TiTa2Fe8Al (space group R3m) by r²SCAN -> unit cell volume (hexagonal axes) 470.9 Å³, number of atoms in the cell 36, volume per atom 13.08 Å³
Sb2SSeTe (space group R3m) by r2SCAN+D4 -> unit-cell volume (hexagonal axes) 419.1 Å³, number of atoms in the cell 15
half-Heusler ErPtBi by GGA-PBEsol -> unit-cell volume (Z = 4) 294.7 Å³, volume per atom 24.55 Å³
Ra2AcSbO6 (space group R-3) by r²SCAN -> volume of the conventional unit cell (hexagonal axes, Z = 3) 519.9 Å³
Ta4Mo5 (space group I4/mmm) by r²SCAN -> cell volume V (Z = 2) 298.4 Å³
KCaP (space group P63/mmc) by r²SCAN -> unit-cell volume 151.3 Å³, number of atoms in the cell 6
B3 BeS by LAK -> unit cell volume 117.1 Å³, number of formula units Z 4
Ga4AlSb5 (space group Imm2) by r²SCAN -> unit cell volume 579.4 Å³, number of formula units Z 2, volume per atom 28.97 Å³
Sc2In3AlN6 (space group Amm2) by r²SCAN -> unit cell volume 280.0 Å³, number of formula units Z 2
KLaSn3Se5 (space group R3m) by r²SCAN -> volume of the conventional unit cell (hexagonal axes) 902.7 Å³, number of formula units Z 3
V6Pb2O (space group P-3m1) by GGA-PBEsol -> unit cell volume (9 atoms) 128.4 Å³, volume per atom 14.26 Å³
Ni2CuIn5 (space group Imm2) by GGA-PBEsol -> volume of the unit cell (16 atoms) 308.7 Å³
YCoSn (space group Pnma) by r²SCAN -> cell volume (Z = 4) 252.8 Å³
CsPbBr2I (space group Pmmm) by GGA-PBE -> unit cell volume 462.2 Å³, number of atoms in the cell 10
LiAlCl4 (space group I-4) by GGA-PBEsol -> volume of the unit cell (Z = 2) 325.9 Å³
Sr2MnTeO6 (space group P21/c) by r²SCAN -> conventional cell volume 259.0 Å³, number of formula units Z 2
α-ZrSi (space group Pnma) by MACE-MPA-0 (machine-learned potential) -> volume of the conventional unit cell 140.8 Å³, number of atoms in the cell 8
W2VN3 (space group P-6) by GGA-PBEsol -> unit cell volume 61.20 Å³, number of atoms in the cell 6
Y3Mg3Pd2Pt (space group P-62m) by r²SCAN -> cell volume V (9 atoms) 194.0 Å³
Li2SnGeCl6 (space group R3) by r2SCAN+rVV10 -> unit cell volume (hexagonal axes) 729.6 Å³, number of formula units Z 3
BiPdSe (space group P213) by r²SCAN -> unit-cell volume (Z = 4) 274.2 Å³
Ba2Zn2Ge (space group C2/c) by PET-OMAD-S (machine-learned potential) (remark: doubtful: it relaxed to a cell whose proportions differ from the given one's by over 8%) -> unit cell volume (Z = 4) 548.2 Å³, volume per atom 27.41 Å³
NbPtNi4 (space group F-43m) by GGA-PBEsol -> volume of the unit cell 287.7 Å³, number of atoms in the cell 24
Sc3ZnC (space group Pm-3m) by GGA-PBEsol -> volume of the conventional unit cell (Z = 1) 88.52 Å³, volume per atom 17.70 Å³